Calculated properties

At the DFT-r2SCAN level, NScZr3 (No. 14) shows an unsigned quadrupole coupling constant (QCC) of N of 0.269 MHz and a highest nuclear quadrupole resonance frequency of nitrogen of 0.217 MHz.
According to r²SCAN + SOC, MnNiRhZn (No. 216) has a spin magnetisation of 1.02 T.
According to DFT-r2SCAN, Ag4Pd5Pt (No. 123) (remark: doubtful) has a DOS near EF (about ±0.2 eV) of 0.724 states/eV per atom.
According to DFT-r2SCAN, BaAl4As2O12 (I4/m) has a rigidity modulus of 81.8 GPa, an E-modulus of 213 GPa, a Poisson's ratio ν of 0.30, a theoretical density of 4.95 g/cm³, an inverse volume compressibility of 177 GPa and a universal anisotropy factor AU of 3.6.